Simulation summary

[r2SCAN with HSE06 band edges] Cu₂HgSnSeS₃ (Cm), Li_Hg, under the most favorable growth conditions for the defect: formation energy for EF in the middle of the band gap = 0.30 eV